With r²SCAN with HSE06 band edges, we obtain for WSi2 on ZnS(001) (remark: this method failed a lab check: a barrier's change between two contacts on one III–V crystal; this method failed a lab check: a barrier's change between two nitrides or other such compounds on Si or Ge) a Schottky barrier Φ_n of 1.39 eV and a Schottky barrier Φ_p of 1.97 eV. With r²SCAN with HSE06 band edges, we obtain for Er on Sr's site in Sr2MgH6 in P-3m1 (remark: further charges may be stable) a ZPL energy for hole capture by the 0 charge state of 3.06 eV, a Franck-Condon shift d_FC for capture of a hole by a center of charge 0 of 0.80 eV, a mean phonon energy ħω for hole capture at q = 0 of 77 meV, a classical barrier height E_b for nonradiative h⁺ capture at q = 0 of 1.62 eV, a vertical emission energy for radiative hole capture by the 0 state of 2.27 eV and an emission linewidth at 300 K for hole capture by the 0 charge state of 0.61 eV. Calculations on Ni₅Cu₄ in I4/mmm, #139 with r²SCAN+SOC yield a total spin magnetisation (μ₀M_spin) of 0.27 T. Calculations on MoCo5 in Cmmm (on the lattice of MoPd5) with DFT-r2SCAN yield a net spin moment of 1.71 μB/atom. With HISS, we obtain for Pb4SSe2Te in Cmmm an atomic volume of 29.6 Å^3/atom. With r²SCAN+rVV10, we obtain for Ca2Y4Sb3N2 in I4/mmm a Fermi-level density of states of 0.25 per eV per atom. With r²SCAN+SOC, we obtain for a (010)-oriented surface of Sn₆AsTe₃S₂ in C2/m, #12 (12.7 Å slab) (remark: doubtful: it includes the strain energy of another functional's geometry) a surface formation energy of 0.16 J m-2. Calculations on La3Pd2Sn3 in Cmcm with DFT-r2SCAN yield a stiffness coefficient c44 of 34.1 GPa, a stiffness coefficient c55 of 40.1 GPa and a stiffness coefficient c66 of 35.7 GPa.